With r2SCAN, we obtain for Sr₂SbO₂Se₂ (C2/m, monoclinic) an average QTAIM atomic volume of Sr of 18.6 Å^3, an average QTAIM atomic volume of Sb of 16.8 Å^3, an average QTAIM atomic volume of O of 15.4 Å^3 and an average QTAIM atomic volume of Se of 35.1 Å^3. Calculations on the sodium lead indium bromide Na₃PbIn₃Br₈ (R3̄m, rhombohedral) with r²SCAN+rVV10 shifted to the HSE06 gap yield a refractive index perpendicular to the c axis at 589 nm of 2.13 and a refractive index nc at 589 nm of 2.17. With r²SCAN+rVV10, we obtain for TlRb₂SbCl₆ (P2₁/c, monoclinic) a mean atoms-in-molecules (AIM) charge on Rb of 0.88 e, a mean atoms-in-molecules (AIM) charge on Tl of 0.74 e, a mean atoms-in-molecules (AIM) charge on Sb of 1.69 e and a mean atoms-in-molecules (AIM) charge on Cl of -0.70 e. With r2SCAN, we obtain for ordered Ga₀.₆₂₅Al₀.₃₇₅N (P3m1, trigonal) a ΔEf of -1.01 eV per atom. Calculations on amorphous Hf65Mg27Sr8 oxynitride with 6% N with r²SCAN+rVV10 (remark: a learned potential made the glass; this method failed its lab check; its conductivities tend to be low) yield an Allen–Feldman κ at 600 K of 0.918 W/m·K. With r²SCAN+rVV10, we obtain for melt-quenched amorphous Si–La–O–N (27.5 at.% Si, 13.5 at.% La, 26.6 at.% O and 32.5 at.% N) (remark: a learned potential made the glass) a ρ of 4.34 g/cm^3. With r2SCAN, we obtain for Y5Au (C2/m) a ΔEf of -0.26 eV per atom. Calculations on ordered Cu₂Mo₀.₅W₁.₅O₇ (P1, triclinic) with HSE06 yield a theoretical band gap of 1.34 eV. With r²SCAN+U, we obtain for rutile NiF2 (P42/mnm) (at 600 K) a phonon thermal conductivity of 8.1 W/m·K, a phonon thermal conductivity of the isotopically pure crystal of 8.2 W/m·K, a phonon thermal conductivity κph in grains of size 100 nm of 6.7 W/m·K, a lattice component of thermal diffusivity of 2.3 mm²/s, a heat capacity at constant volume (Cv) of 3.55 MJ/(m³ K) and a heat-capacity-weighted anharmonic linewidth (% of frequency) of 3.2. With r²SCAN+rVV10, we obtain for C8H6Br4 (P21/c) a dNN(C–H) of 1.08 Å, a distance between nearest carbon atoms of 1.38 Å and a dNN(C–Br) of 1.90 Å. With r2SCAN, we obtain for the calcium niobium germanide CaNbGe₃ (P6₃/mmc, hexagonal) a perceptual lightness L* of 75, a color coordinate a* of 2, a b* value of 0.00 and a C*ab of 2. With r²SCAN+rVV10, we obtain for α-tetraselenium tetranitride a mass density of 4.26 g/cm^3, a ΔE vs. competing phases of 832 meV/atom and a cohesive energy (E_coh) of 2.94 eV per atom. As measured, it has a density of 4.2 g/cm³ (monoclinic). With EAM (force field), we obtain for the Zr-Pd compound ZrPd₈ (I4/mmm, tetragonal) an average volume per atom of 15.7 A^3/atom. With PBEsol, we obtain for tetragonal barium molybdate (+0.8% uniaxial strain along [100]) a lowest q = 0 optical phonon frequency ν_opt (minus sign if imaginary) of 75.19 cm-1, an average high-frequency dielectric constant of 3.664 and an isotropically averaged refractive index n(λ → ∞) of 1.914. With r2SCAN, we obtain for Ac2IrHg (R-3m) a mean atoms-in-molecules (AIM) charge on Ac of 1.52 e, a mean atoms-in-molecules (AIM) charge on Ir of -2.08 e and a mean atoms-in-molecules (AIM) charge on Hg of -0.96 e. Calculations on Mn4Fe2Ga3 (C2/m) with r2SCAN yield a compression modulus of 109 GPa.